Computed values

- Nb6W (No. 148): DFT (r2SCAN) mean atomic volume 17.6 A^3/atom